DFT results

At the MS-B86bl level, intermetallic VNi (Pmma) (remark: doubtful: it includes the strain energy of another functional's geometry) shows a ΔE relative to the CsCl-type structure of -151.0 meV atom⁻¹.